First-principles data

| Crystal | Symmetry | Method | Nearest-neighbour Rh–As distance [Å] | Nearest-neighbour Nb–Rh distance [Å] | Nearest-neighbour La–As distance [Å] |
|---|---|---|---|---|---|
| lanthanum niobium rhodium arsenide (La₂NbRh₄As₃) | P-4m2 | r2SCAN | 2.47 | 2.53 | 3.19 |